Simulation summary

Task: estimate the HSE06 result for a S_i center in Zn4SeS3 in R3m, No. 160.
Answer: (1+/0) defect level above the top of the valence band 0.10 eV and (1+/0) defect level below the bottom of the conduction band 2.62 eV

Task: estimate the r2SCAN with HSE06 band edges result for a P_Si center in Tb3CuSiSe7 in P6_3, No. 173 (remark: 4f levels left out).
Answer: (1+/0) defect level above the top of the valence band 1.63 eV, (1+/0) defect level below the bottom of the conduction band 0.72 eV, (0/1-) defect level above the top of the valence band 1.70 eV and (0/1-) defect level below the bottom of the conduction band 0.66 eV

Q: What does HSE06 give for F_O–Sc_Hf in m-hafnia?
A: The (1+/0) defect level above the top of the valence band is 0.22 eV, the (1+/0) defect level below the bottom of the conduction band is 5.47 eV, the (0/1-) defect level above the top of the valence band is 5.67 eV and the (0/1-) defect level below the bottom of the conduction band is 0.02 eV.

Task: estimate the HSE06 result for a Te_i center in La2O2Te (lanthanum oxytelluride) in I4/mmm, No. 139.
Answer: (2+/1+) defect level above the top of the valence band 0.65 eV, (2+/1+) defect level below the bottom of the conduction band 2.12 eV, (1+/0) defect level above the top of the valence band 0.66 eV and (1+/0) defect level below the bottom of the conduction band 2.11 eV

Task: estimate the r2SCAN with HSE06 band edges result for a C_O center in RbH2PO3 (rubidium dihydrogen phosphite) in P2_1/c, No. 14 (site 4e at 0.33 0.13 0.76).
Answer: (2+/1+) defect level above the top of the valence band 2.98 eV, (2+/1+) defect level below the bottom of the conduction band 5.12 eV, (1+/0) defect level above the top of the valence band 3.03 eV, (1+/0) defect level below the bottom of the conduction band 5.07 eV, (0/1-) defect level above the top of the valence band 3.41 eV and (0/1-) defect level below the bottom of the conduction band 4.69 eV

Task: estimate the r2SCAN+rVV10 with HSE06 band edges result for a H_i center in L-antimony(III) oxyfluoride in Pnma, No. 62.
Answer: (1+/1-) defect level above the top of the valence band 2.45 eV and (1+/1-) defect level below the bottom of the conduction band 1.73 eV

Task: estimate the r2SCAN with HSE06 band edges result for a Vac_Cd center in CdSiAsP in I2_12_12_1, No. 24.
Answer: (2+/0) defect level above the top of the valence band 0.04 eV, (2+/0) defect level below the bottom of the conduction band 1.81 eV, (0/2-) defect level above the top of the valence band 0.33 eV and (0/2-) defect level below the bottom of the conduction band 1.51 eV

Task: estimate the HSE06 result for Ge_Al–O_i in alpha-aluminum oxide in R-3c, No. 167.
Answer: (2+/1+) defect level above the top of the valence band 1.01 eV, (2+/1+) defect level below the bottom of the conduction band 7.10 eV, (1+/1-) defect level above the top of the valence band 3.73 eV, (1+/1-) defect level below the bottom of the conduction band 4.38 eV, (1-/3-) defect level above the top of the valence band 6.02 eV and (1-/3-) defect level below the bottom of the conduction band 2.08 eV

Task: estimate the HSE06 result for La on Hg's site in HgIn4As4Se in R3m.
Answer: (1+/0) defect level above the top of the valence band 0.30 eV and (1+/0) defect level below the bottom of the conduction band 0.00 eV

Task: estimate the HSE06 result for an In_Sn center in Al2Sn(BO3)2F2 in I4_1/amd, No. 141.
Answer: (1+/0) defect level above the top of the valence band 0.72 eV, (1+/0) defect level below the bottom of the conduction band 4.61 eV, (0/1-) defect level above the top of the valence band 2.36 eV and (0/1-) defect level below the bottom of the conduction band 2.97 eV

Task: estimate the HSE06 result for a Vac_Ag center in Ag2Al2Te3Se in C2, No. 5.
Answer: (0/1-) defect level above the top of the valence band 0.06 eV and (0/1-) defect level below the bottom of the conduction band 2.00 eV

Task: estimate the r2SCAN result for C_N–Vac_B in h-boron nitride (remark: C_N–v_B(-3) may not be converged; C_N–v_B can rearrange into a lower defect).
Answer: (2-/3-) defect level above the top of the valence band 4.52 eV

Q: What does HSE06 give for O on N's site next to interstitial H in β-Si3N4 in P63/m (remark: the host may rearrange around O_N–H_i(0))?
A: The (2+/0) defect level above the top of the valence band is 1.59 eV, the (2+/0) defect level below the bottom of the conduction band is 4.19 eV, the (0/2-) defect level above the top of the valence band is 5.31 eV and the (0/2-) defect level below the bottom of the conduction band is 0.47 eV.

Task: estimate the r2SCAN+rVV10 with HSE06 band edges result for C on P's site in Sr2ZnP2 in Cmc21 (site 4a at 0 0.17 0.72).
Answer: (0/1-) defect level above the top of the valence band 0.42 eV and (0/1-) defect level below the bottom of the conduction band 1.12 eV

Task: estimate the DD-RSH-CAM result for a Mg_In center in InAlSb2 in I-42d, No. 122.
Answer: (0/1-) defect level above the top of the valence band 0.03 eV and (0/1-) defect level below the bottom of the conduction band 1.39 eV

Task: estimate the PBE0 result for Sc on Zr's site next to Ta on Zr's site in monoclinic ZrO2 in P21/c.
Answer: (2+/1+) defect level above the top of the valence band 0.67 eV, (1+/0) defect level above the top of the valence band 0.76 eV and (0/1-) defect level above the top of the valence band 5.16 eV